First-principles data

Calculations on BrCaNSr (P-3m1, no. 164) with SG4 yield a formation energy of -1.35 eV per atom. Calculations on RuScW (Imma, no. 74) with r2SCAN (remark: doubtful: it includes the strain energy of another functional's geometry) yield a formation energy of -0.25 eV per atom. Calculations on Hg3SeTe3Zn (R3m, no. 160) with optB88-vdW (remark: doubtful: it includes the strain energy of another functional's geometry) yield a formation energy of -0.17 eV per atom. Calculations on Mn7O14Si3 (P21, no. 4) with r2SCAN yield a formation energy of -2.34 eV per atom.